Calculated properties

DFT (PBEsol) run on VTa5 (space group #123) finished: cell volume (6 atoms) = 101.4 Å³
r²SCAN+rVV10 run on BaZrI6 (space group C2/m) finished: cell volume (16 atoms) = 711.4 Å³
DFT (r2SCAN) run on GdBO3 (space group P-1) finished: cell volume (Z = 2) = 121.5 Å³
DFT (r2SCAN) run on SnGa4Ba2Ge3 (space group #115) finished: cell volume = 241.0 Å³, number of formula units Z = 1, volume per atom = 24.10 Å³
DFT (r2SCAN) run on SnCeLi (space group #186) finished: cell volume = 628.3 Å³, number of atoms in the cell = 24
DFT (PBEsol) run on SnAgMg (space group #194) finished: cell volume (Z = 2) = 125.1 Å³
DFT (r2SCAN) run on ReO3-type HfCaF6 finished: cell volume = 615.4 Å³, number of formula units Z = 4
DFT (PBEsol) run on W3Te4 (space group #176) finished: cell volume (14 atoms) = 326.0 Å³
DFT (r2SCAN) run on β-PbO2 (space group P42/mnm) finished: cell volume = 84.60 Å³, number of formula units Z = 2
DFT (PBEsol) run on Zr2N (space group #141) finished: cell volume (Z = 4) = 191.2 Å³, volume per atom = 15.93 Å³
rev-vdW-DF2 run on AuNiSr4 (space group #123) finished: cell volume (Z = 1) = 206.7 Å³
r²SCAN+rVV10 run on BaSnS2 (space group P21/c) finished: cell volume = 448.6 Å³, number of atoms in the cell = 16
r²SCAN+rVV10 run on GaH2Br5 (space group #1) finished: cell volume = 212.8 Å³, number of formula units Z = 1
EAM (force field) run on Mg2PtAl (space group P63/mmc) finished: cell volume (8 atoms) = 160.6 Å³
DFT (PBEsol) run on InAlPSb (space group #8) finished: cell volume = 427.2 Å³, number of formula units Z = 4
r²SCAN+rVV10 run on ThIrBr (space group P-3m1) finished: cell volume = 166.9 Å³, number of atoms in the cell = 6, volume per atom = 27.82 Å³